{"compound": "anatase-type ZrO2", "method": "r²SCAN", "conventional cell volume [Å³]": 172.6, "number of formula units Z": 4}
{"compound": "orthorhombic BiNO4", "space_group": "Aem2", "method": "r²SCAN+D3(BJ)-ATM", "conventional cell volume (Z = 4) [Å³]": 319.5, "volume per atom [Å³]": 13.31}
{"compound": "fcc Cu", "method": "LDA", "conventional cell volume (4 atoms) [Å³]": 43.03}
{"compound": "orthorhombic ZnCdTeSe", "space_group": "I2_12_12_1", "method": "Stillinger-Weber (force field)", "conventional cell volume [Å³]": 448.3, "number of atoms in the cell": 16}